Simulation summary

With DFT-HSE06, we obtain for LiBiS₂ (No. 166) (+0.75% biaxial strain in the (0001) plane) a calculated E_gap of 2.0 eV.